Crystal; Space group; System; Method; Change in total magnetization of the cell upon insertion of one B atom [μB]
monoclinic La2MgNbO6; P2_1/c, monoclinic; boron at an interstitial site (B_i); r²SCAN; -3